Calculated properties

Crystal & Space group & Case & Functional & Remark & Result \\
\hline
BiInLaSn & Pmmm, no. 47 & - & r2SCAN+rVV10 & - & Bi 6s-band center vs. E$_{F}$ (occupied states) -11.04 eV; 6p-projected electron count per Bi site in the occupied bands 3.1; Bi 6p-band center vs. E$_{F}$ (occupied states) -2.84 eV \\
AuCu$_{4}$Y & F$\bar{4}$3m, no. 216 & - & r²SCAN & - & free-carrier plasma energy without interband screening 3.69 eV; lowest plasmon frequency 10.07 eV; opaque-surface solar absorptance α$_{sol}$ 39 %; fraction of daylight transmitted by a 10-nm-thick film 23 %; avg. Im ε$_{inter}$ for λ from 800 to 2500 nm 35 \\
C$_{4}$Hf$_{2}$TiW(11$\bar{2}$0) surface & R3m, no. 160 & 4.7 Å slab & r²SCAN & - & surface energy per unit area 3.59 J m⁻² \\
HfMnPtTi & P4mm, no. 99 & - & PET-OMat-S (machine-learned potential) & - & Voigt–Reuss–Hill shear modulus 56.91 GPa; Young's modulus (Voigt–Reuss–Hill average) 153.6 GPa; C11 255.0 GPa; C12 106.2 GPa; C13 142.4 GPa; C33 243.6 GPa \\
Al$_{16}$Li$_{8}$N$_{32}$Nb$_{5}$V$_{3}$(101) surface & P1, no. 1 & - & r²SCAN & - & surface energy per unit area 1.84 J m⁻² \\
AlSi$_{2}$Zr$_{2}$ & Immm, no. 71 & - & r²SCAN & - & d$_{NN}$(Si–Si) 2.38 Å; d$_{NN}$(Al–Si) 2.52 Å; d$_{NN}$(Zr–Si) 2.81 Å \\
Pb2UTeO8 & P2_1/c & - & r2SCAN shifted to the HSE06 gap & - & absorption threshold for vertical transitions at α = 1 μm⁻¹ 3.76 eV; computed absorption threshold measured from the band-gap energy 0.27 eV; absorption threshold for vertical transitions at α = 10 μm⁻¹ 4.48 eV; α$_{dir}$(589 nm) 0.00 per μm; ideal solar conversion efficiency of a 0.5 micron thick PV cell without phonon-assisted absorption 0.5 % \\
CCoInNi$_{2}$ & P4/mmm, no. 123 & - & r²SCAN & - & modulus of rigidity (G) 84.5 GPa; E-modulus 222 GPa; lateral contraction ratio ν 0.32; crystal density 8.91 g/cm³; bulk modulus −V(∂P/∂V) 201 GPa; universal elastic anisotropy (A$_{U}$) 0.25 \\
F$_{6}$PaRb & Cmme, no. 67 & at p = 2.5 GPa & PBE0 & - & computed smallest direct gap 7.248 eV \\
BaCaInN & Cmcm & - & r2SCAN+rVV10 & - & ⟨q$_{Bader}$⟩(Ba) 1.19 e; ⟨q$_{Bader}$⟩(Ca) 1.38 e; ⟨q$_{Bader}$⟩(In) -0.62 e; ⟨q$_{Bader}$⟩(N) -1.95 e \\
UOI3 & C2/m & - & r2SCAN+rVV10 & - & 5p-projected electron count per I site in the occupied bands 5.1; band center ε_5p − E$_{VBM}$ of occupied I states -1.59 eV \\
ZrS2 on MoSeTe & - & - & r2SCAN+rVV10 & unreliable, as it has next to no gap & interlayer binding energy 16.2 meV Å⁻²; interface spacing 3.57 Å; interface dipole Δ 0.458 eV \\
NaCl-type praseodymium phosphide & - & - & r2SCAN+rVV10 & - & d$_{NN}$(Pr–P) 2.97 Å \\
Br$_{4}$Cl$_{2}$RuTl$_{2}$(001) surface & C2/m, no. 12 & 11.6 Å slab & PBEsol+DMFT & - & largest local d moment surviving at long times in the paramagnet 1.718 Bohr magnetons; max. instantaneous d moment 2.118 Bohr magnetons \\
perovskite GdScO$_{3}$ (110) with a hexagonal Hf (0001) overlayer & - & - & r2SCAN+rVV10 with HSE06 band edges & this method failed a lab check: a barrier's change between two metals on one substrate; 4f levels left out & electron barrier height 1.97 eV; hole barrier height 4.31 eV \\
C$_{3}$NbSiW & P3m1, no. 156 & - & BEEF-vdW & - & E$_{f}$ 0.22 eV per atom \\